crystal, space group, functional, result
CaMg3Ni8, "R3m, rhombohedral", r2SCAN, dNN(Ni–Ni) 2.39 Å; first-neighbor distance r(Mg–Ni) 2.74 Å; first-neighbor distance r(Ca–Ni) 2.84 Å
TaPt9Al2, P4/mmm, r2SCAN, first-neighbor distance r(Pt–Al) 2.70 Å; dNN(Pt–Pt) 2.77 Å; first-neighbor distance r(Ta–Pt) 2.77 Å
Rh2Pt6Cu, C2/m, r2SCAN, first-neighbor distance r(Pt–Cu) 2.68 Å; dNN(Pt–Pt) 2.69 Å; first-neighbor distance r(Rh–Pt) 2.69 Å
AgSn2SeS3, "R-3m, rhombohedral", r2SCAN+rVV10, first-neighbor distance r(Ag–S) 2.46 Å; first-neighbor distance r(Sn–S) 2.61 Å; first-neighbor distance r(Ag–Se) 2.73 Å
K3PaU2S6, "C2/m, monoclinic", r2SCAN+rVV10, first-neighbor distance r(Pa–S) 2.78 Å; first-neighbor distance r(U–S) 2.82 Å; first-neighbor distance r(K–S) 3.14 Å
Cs2SiSe2S, "C2/m, monoclinic", r2SCAN+rVV10, first-neighbor distance r(Si–S) 2.21 Å; first-neighbor distance r(Si–Se) 2.22 Å; first-neighbor distance r(Cs–Se) 3.52 Å
NaCeF4, I41/amd, r2SCAN+U, first-neighbor distance r(Ce–F) 2.40 Å; first-neighbor distance r(Na–F) 2.46 Å
CoNi2Pt8, "C2/m, monoclinic", r2SCAN, first-neighbor distance r(Ni–Pt) 2.63 Å; first-neighbor distance r(Co–Pt) 2.68 Å